DFT results

crystal  space group  method  result
triclinic Cs₈CmO₆  P1̄  r2SCAN+rVV10  cell volume V (15 atoms) 408.4 Å³
hexagonal intermetallic MnFe₃  P6̄m2  r2SCAN meta-GGA  cell volume V 51.52 Å³; number of atoms in the cell 4; volume per atom 12.88 Å³
rhombohedral tellurium disulfide  R3̄m  HSE06+D3  cell volume V (hexagonal axes, Z = 3) 227.3 Å³
hexagonal Al₂SeS  P6̄m2  PBE+D3  cell volume V (8 atoms) 186.7 Å³; volume per atom 23.33 Å³
trigonal NbTi₂SiC₄  P3m1  DFT (PBEsol)  cell volume V 99.49 Å³; number of atoms in the cell 8
orthorhombic Cd₅SSe₂Te₂  Imm2  DFT-LDA  cell volume V (20 atoms) 583.0 Å³
tetragonal CBrN  P4/nmm  r2SCAN+rVV10  cell volume V 132.0 Å³; number of atoms in the cell 6
Cu2O  Fm-3m  DFT-LDA  cell volume V (Z = 4) 126.9 Å³
monoclinic Pb₂TeSe₅  C2/c  DFT (PBEsol)  cell volume V 898.9 Å³; number of formula units Z 4
monoclinic CaN (calcium nitride)  C2/m  HSE06 hybrid DFT  cell volume V (16 atoms) 283.7 Å³; volume per atom 17.73 Å³
KBaSiTe3  C2/m  r2SCAN meta-GGA  cell volume V 1004 Å³; number of atoms in the cell 24
SrPb2Bi  P4/mmm  PET-OMat-S (machine-learned potential)  cell volume V (4 atoms) 130.9 Å³
cubic LiMnNiSi (lithium manganese nickel silicide)  F4̄3m  r2SCAN meta-GGA  cell volume V 188.2 Å³; number of atoms in the cell 16
tetragonal intermetallic Ti₃Mo₂Al  P4/mmm  DFT-LDA  cell volume V (6 atoms) 91.29 Å³
orthorhombic RuNiSi₂ (ruthenium nickel silicide)  Pmn2₁  DFT (PBE)  cell volume V 104.0 Å³; number of formula units Z 2
cubic intermetallic ZrCuGa  F4̄3m  DFT (PBEsol)  cell volume V 206.9 Å³; number of formula units Z 4; volume per atom 17.24 Å³
monoclinic lithium bismuthate  C2/m  r2SCAN meta-GGA  cell volume V (20 atoms) 256.8 Å³
hexagonal hafnium digermanide  P6₂22  PET-OMAD-S (machine-learned potential)  cell volume V (Z = 3) 155.6 Å³
γ-ferrous orthosilicate  Fd3̄m  r2SCAN+U  cell volume V (Z = 8) 561.7 Å³
hexagonal Ti₂Se (titanium selenide)  P6₃/mmc  DFT (PBEsol)  cell volume V 101.7 Å³; number of atoms in the cell 6
monoclinic Tl₂Mn₃S₆ (thallium manganese sulfide)  C2/m  r2SCAN meta-GGA  cell volume V (Z = 2) 479.8 Å³
monoclinic PbSnSb₂O₈  C2/m  DFT (PBEsol)  cell volume V (24 atoms) 332.1 Å³
CdCN2  R-3m  r2SCAN meta-GGA  cell volume V (hexagonal axes) 158.5 Å³; number of formula units Z 3; volume per atom 13.21 Å³
tetragonal MgGa₂GeN₄  I4̄2m  r2SCAN meta-GGA  cell volume V 184.5 Å³; number of formula units Z 2; volume per atom 11.53 Å³
Na2LaBiS4  P2/m  r2SCAN meta-GGA  cell volume V (Z = 1) 197.8 Å³
tetragonal Hf₂ZrTiCu₄Si₈  I4mm  PET-MAD-S 1.6 (machine-learned potential)  cell volume V 473.6 Å³; number of atoms in the cell 32
tetragonal intermetallic Nb₂PtAu  P4/mmm  r2SCAN-L  cell volume V 67.85 Å³; number of atoms in the cell 4
TiCo  P4/nmm  r2SCAN+rVV10  cell volume V 54.20 Å³; number of atoms in the cell 4; volume per atom 13.55 Å³
Sn3Ge5  P3m1  r2SCAN meta-GGA  cell volume V (8 atoms) 219.3 Å³; volume per atom 27.41 Å³
rhombohedral Fr₂Cu₃SnF₁₂ (francium copper tin fluoride)  R3̄m  r2SCAN+U  cell volume V (hexagonal axes, 54 atoms) 904.0 Å³
tetragonal Ba₃Sb₂O₇  I4/mmm  r2SCAN meta-GGA  cell volume V (24 atoms) 394.6 Å³; volume per atom 16.44 Å³
chalcopyrite-type NaPN₂  -  PET-OMat-S (machine-learned potential)  cell volume V (Z = 4) 176.2 Å³; volume per atom 11.01 Å³